Simulation summary

rhombohedral dysprosium oxide fluoride by HSE06, without spin-orbit coupling (remark: 4f levels left out) -> calculated energy gap of the photodiode's absorbing layer 6.66 eV